With r2SCAN, we obtain for Mg8Rh2Ga (space group No. 12) a volume of the conventional unit cell (22 atoms) of 403.0 Å³.
With LDA, we obtain for Au2In2SSe3 (space group No. 5) a cell volume V of 387.5 Å³ and a number of atoms in the cell of 16.
With r2SCAN, we obtain for Cu2PbSeTe2 (space group No. 36) a volume of the conventional unit cell (24 atoms) of 674.4 Å³.
With r²SCAN+U, we obtain for Cu5FeRh6O13 (space group No. 187) a conventional cell volume of 291.2 Å³ and a number of formula units Z of 1.
With r2SCAN, we obtain for La6GePb2 (space group No. 38) a unit cell volume (18 atoms) of 590.2 Å³.
Calculations on Zr3SnO8 (space group No. 121) with PBEsol yield a conventional cell volume (Z = 2) of 269.9 Å³ and a volume per atom of 11.25 Å³.
Calculations on WV4Al (space group F-43m) with HISS+SOC yield a unit cell volume of 331.5 Å³ and a number of atoms in the cell of 24.
With PBEsol+D3, we obtain for Ga2TeSe (space group P3m1) a unit cell volume (8 atoms) of 210.1 Å³ and a volume per atom of 26.26 Å³.
With r2SCAN, we obtain for Ca2Rh3Sb (space group No. 166) a unit-cell volume (hexagonal axes) of 342.7 Å³, a number of atoms in the cell of 18 and a volume per atom of 19.04 Å³.
Calculations on VNbO4 (space group I41md) with PBE yield a conventional cell volume (Z = 4) of 267.4 Å³ and a volume per atom of 11.14 Å³.
Calculations on Ag7In3 (space group No. 12) with PET-OMat-S (machine-learned potential) yield a cell volume V of 387.6 Å³ and a number of atoms in the cell of 20.
With optB88-vdW, we obtain for α-Sc a volume of the unit cell of 48.25 Å³ and a number of atoms in the cell of 2.
Calculations on Sc3Ir4Ga8 (space group No. 225) with r2SCAN yield a unit-cell volume of 1886 Å³ and a number of formula units Z of 8.
With r²SCAN+U, we obtain for PbY2CoO6 (space group P21/c) a volume of the unit cell (Z = 2) of 254.0 Å³.
Calculations on Na6Se5O (space group P3) with MACE-MPA-0 (machine-learned potential) (remark: doubtful) yield a volume of the unit cell of 307.7 Å³ and a number of formula units Z of 1.
Calculations on MgWF6 (space group No. 148) with r2SCAN yield a cell volume V (hexagonal axes) of 320.4 Å³ and a number of formula units Z of 3.